compound; space group; case; theory; remark; result
Na2HPO4 (disodium phosphate); No. 14; hole transport; HSE06 with spin–orbit coupling; The holes are so heavy that they may hop rather than move in bands, which the calculation assumes; "highest power factor over relaxation time (300 K) 6.4 ×10¹⁰ W/(m K² s); highest power factor over relaxation time (600 K) 5.2 ×10¹⁰ W/(m K² s); highest power factor over relaxation time (900 K) 4.4 ×10¹⁰ W/(m K² s)"
BaSeS2; No. 113; hole transport; r2SCAN with spin–orbit coupling; -; "highest power factor over relaxation time (300 K) 10 ×10¹⁰ W/(m K² s); highest power factor over relaxation time (600 K) 28 ×10¹⁰ W/(m K² s); highest power factor over relaxation time (900 K) 36 ×10¹⁰ W/(m K² s)"
Hg2ZnSe3; Cc; electrons; r2SCAN with spin–orbit coupling; The undoped crystal's own electrons and holes change the coefficient by 10 μV/K or more up to 10¹⁸ per cm³ at 600 K and up to 10¹⁹ at 900 K, and the second set's often at heavier doping and lower temperature too. Those values hang on the gap, and on giving electrons and holes the same relaxation time. r2SCAN usually makes a gap too narrow. HSE06 gives these bands a gap of 0.47 eV; "highest power factor over relaxation time (300 K) 0.50 ×10¹⁰ W/(m K² s); highest power factor over relaxation time (600 K) 1.8 ×10¹⁰ W/(m K² s); highest power factor over relaxation time (900 K) 3.7 ×10¹⁰ W/(m K² s)"
Ag2BeSnSe4; No. 121; free carriers (electrons); HSE06 with spin–orbit coupling; -; "highest power factor over relaxation time (with a coefficient of at least 100 microvolt per K, 300 K) 1.5 ×10¹⁰ W/(m K² s); highest power factor over relaxation time (with a coefficient of at least 100 microvolt per K, 600 K) 13 ×10¹⁰ W/(m K² s)"
Sr4SeS3; No. 123; free carriers (electrons); HSE06 with spin–orbit coupling; -; "highest power factor over relaxation time (300 K) 10 ×10¹⁰ W/(m K² s); highest power factor over relaxation time (600 K) 28 ×10¹⁰ W/(m K² s); highest power factor over relaxation time (900 K) 49 ×10¹⁰ W/(m K² s)"
CuIn5Se4S4; No. 111; hole transport; r2SCAN with spin–orbit coupling; "The undoped crystal's own electrons and holes change the coefficient by 10 μV/K or more up to 10¹⁹ per cm³ at 600 K and up to 10²⁰ at 900 K, and the second set's often at heavier doping and lower temperature too. Those values, of which some even have their sign reversed, hang on the gap, and on giving electrons and holes the same relaxation time. r2SCAN usually makes a gap too narrow. HSE06 gives these bands a gap of 1.34 eV; The holes are so heavy that they may hop rather than move in bands, which the calculation assumes"; highest power factor over relaxation time (900 K) 16 ×10¹⁰ W/(m K² s)
In2SeS; No. 160; hole transport; r2SCAN with spin–orbit coupling; The undoped crystal's own electrons and holes change the coefficient by 10 μV/K or more up to 10¹⁸ per cm³ at 300 K, up to 10¹⁹ at 600 K and up to 10²⁰ at 900 K, and the second set's often at heavier doping and lower temperature too. Those values, of which some even have their sign reversed, hang on the gap, and on giving electrons and holes the same relaxation time. r2SCAN usually makes a gap too narrow. HSE06 gives these bands a gap of 0.49 eV; "highest power factor over relaxation time (300 K) 11 ×10¹⁰ W/(m K² s); highest power factor over relaxation time (600 K) 25 ×10¹⁰ W/(m K² s); highest power factor over relaxation time (900 K) 41 ×10¹⁰ W/(m K² s)"
Ba2LuTaO6 (barium lutetium tantalate); No. 225; free carriers (electrons); r2SCAN with spin–orbit coupling; -; "highest power factor over relaxation time (300 K) 18 ×10¹⁰ W/(m K² s); highest power factor over relaxation time (600 K) 52 ×10¹⁰ W/(m K² s); highest power factor over relaxation time (900 K) 85 ×10¹⁰ W/(m K² s)"